Computed values

Within DFT (PBEsol), TiMo(010) (No. 59) (7.9 Å slab) is found to have an average DOS within approximately ±0.2 eV of the Fermi level of 1.154 states/eV per atom.
Ca2AgAtO6 (No. 146) was studied in r2SCAN meta-GGA, where its interband contribution to ε2 at 3 eV equals 1.8 and its interband contribution to ε2 at 5 eV equals 1.3.